First-principles data

Crystal & Symmetry & System & Method & Result \\
\hline
Ba3OS2 & P-3m1 & - & r2SCAN+rVV10 & energy above hull 77 meV/atom; cohesive energy 5.11 eV/atom; density 4.83 g/cm³ \\
ordered Ge0.0625Si0.9375(113) & P-1 & top layer GeSi15, then GeSi15, from the bulk band edges & DFT-HSE06 & surface ionization energy 5.2 eV \\
Cd3Hf2O7 & Cmc21 & - & DFT-r2SCAN & formation energy -2.5 eV/atom \\
potassium hexabromoselenate & Fm-3m & - & r2SCAN+rVV10 & calculated band gap 1.8 eV \\